First-principles data

r²SCAN + spin-orbit coupling run on CaP₂ in P2₁/c (remark: The undoped crystal's own electrons and holes change the coefficient by 10 μV/K or more up to 10¹⁸ per cm³ at 900 K, and the second set's often at heavier doping and lower temperature too. Those values hang on the gap, and on giving electrons and holes the same relaxation time. r2SCAN usually makes a gap too narrow. HSE06 gives these bands a gap of 1.52 eV) finished: largest principal value of the undoped σ/τ tensor at 600 K = 0.00028 ×10¹⁸ per Ω m s, largest principal value of the undoped σ/τ tensor at 900 K = 0.016 ×10¹⁸ per Ω m s, undoped electrical conductivity over relaxation time along the second principal axis at 600 K = 0.00015 ×10¹⁸ per Ω m s, undoped electrical conductivity over relaxation time along the second principal axis at 900 K = 0.0084 ×10¹⁸ per Ω m s, undoped σ/τ along the least conducting axis at 600 K = 0.00010 ×10¹⁸ per Ω m s, undoped σ/τ along the least conducting axis at 900 K = 0.0067 ×10¹⁸ per Ω m s
r²SCAN + spin-orbit coupling run on GaAlSb2 in I-42d (remark: The undoped crystal's own electrons and holes change the coefficient by 10 μV/K or more up to 10¹⁸ per cm³ at 900 K, and the second set's often at heavier doping and lower temperature too. Those values hang on the gap, and on giving electrons and holes the same relaxation time. r2SCAN usually makes a gap too narrow. HSE06 gives these bands a gap of 1.23 eV) finished: intrinsic a-axis conductivity normalised by the relaxation time τ at 600 K = 0.0011 ×10¹⁸ per Ω m s, intrinsic a-axis conductivity normalised by the relaxation time τ at 900 K = 0.041 ×10¹⁸ per Ω m s, σ_c/τ (undoped, 600 K) = 0.00099 ×10¹⁸ per Ω m s, σ_c/τ (undoped, 900 K) = 0.038 ×10¹⁸ per Ω m s